First-principles data

Within DFT (r2SCAN), monoclinic RbLiCu2(SO4)2(OH)·H2O in Cm is found to have a convex hull distance ΔE_hull of 57 meV per atom, a cohesive energy of 4.09 eV/atom and a ρ_calc of 3.31 g/cc. Within DFT (r2SCAN), tetragonal AsClZn2 in I-42d is found to have a convex hull distance ΔE_hull of 36 meV per atom, a cohesive energy of 2.40 eV/atom and a ρ_calc of 4.30 g/cc. cubic Cl6LiRb2Sc in Fm-3m was studied in r2SCAN+rVV10, where its convex hull distance ΔE_hull equals 0.0 meV per atom, its cohesive energy equals 3.96 eV/atom and its ρ_calc equals 2.89 g/cc. Within DFT (r2SCAN), orthorhombic AgS3SnY in Pnma is found to have a convex hull distance ΔE_hull of 59 meV per atom, a cohesive energy of 4.33 eV/atom, a ρ_calc of 4.84 g/cc and a spin-orbit-corrected formation energy per atom of -1.145 eV/atom.